| crystal | symmetry | system | functional | remark | result |
|---|---|---|---|---|---|
| DyMoB4 | #55 | (010) facet, B termination above B and Dy, from the bulk band edges | HSE06 | 4f levels left out | E_vac − E_CBM 4.12 eV |
| skutterudite Co2Ge3S3 | R-3 | N on S's site, site 18f at 0.02 0.84 0.83, in the growth that favours it most | r²SCAN with HSE06 band edges | - | E_form (E_F at midgap) 2.13 eV |
| Ti2TaPt5 | Ibam | - | r²SCAN | - | electronic density of states N(E_F) with SO coupling 0.42 per eV per atom; SOC-corrected cohesive energy 6.22 eV/atom |
| La2Pt3ZnP4 | #115 | - | r²SCAN | - | electronic density of states at the Fermi level N(E_F) 0.21 per eV per atom |
| Rh12Si5 | I4/m | - | r²SCAN | - | imaginary part of the interband dielectric function at 0.5 eV 101; imaginary part of the interband dielectric function at 0.75 eV 69; imaginary part of the interband dielectric function at 1 eV 51; imaginary part of the interband dielectric function at 1.25 eV 40; imaginary part of the interband dielectric function at 1.5 eV 35; imaginary part of the interband dielectric function at 2 eV 23 |
| theta-aluminium oxide | - | defect pair of interstitial H and a Mg substitutional on Al | r²SCAN | - | (0/-2) level relative to the valence band maximum 4.09 eV |
| Ti6PdSn | #200 | - | r²SCAN | - | calculated electronic band gap E_g with SOC included 0.00 eV |
| ordered Zr0.75Ti0.25N | #2 | P substitutional on N (next to 1 Ti and 5 Zr), 1 in 16 | r²SCAN | - | substitution energy 3.41 eV |
| spinel magnesium orthogermanate | - | +3% uniaxial strain along [001], other dimensions held | GGA-PBEsol | - | lowest q = 0 optical phonon frequency ν_opt (minus sign if imaginary) 189.5 cm⁻¹ |
| Ca2CdAs2 | Cmc21 | electrons | r²SCAN + SOC | - | highest power factor normalised by the relaxation time at 300 K with a Seebeck coefficient of magnitude no less than 100 microvolts per K 7.1 ×10¹⁰ W/(m K² s) |
| Ba2SrTeO6 | #148 | Sr vacancy | r²SCAN with HSE06 band edges | - | unpaired electron number in the q = +4 state 0.00; unpaired electron number in the q = +3 state 1; unpaired electron number in the q = +2 state 2; unpaired electron number in the q = -1 state 1; unpaired electron number in the q = -2 state 0.00 |
| Mg13GeO12 | #166 | - | r²SCAN | - | shear elastic modulus 111 GPa; E 267 GPa |